formula, symmetry, method, result
K2TeO2F4, "I4/m, No. 87", DFT-PBEsol, shear modulus (Hill average) 8.45 GPa; Young's modulus (Hill average) 22.20 GPa; elastic constant C44 7.82 GPa; transverse speed of sound in a polycrystal 1.553 km/s; elastic Debye temperature 203.2 K
Mg6Pt2In, Immm, DFT (r2SCAN), plasma frequency 4.25 eV; rms Fermi velocity 5.87 ×10⁵ m/s; resistivity times mean free path 17.4 ×10⁻¹⁶ Ω m²; lowest plasma frequency 4.08 eV; highest plasma frequency 4.38 eV; resistivity times mean free path along best axis 16.9 ×10⁻¹⁶ Ω m²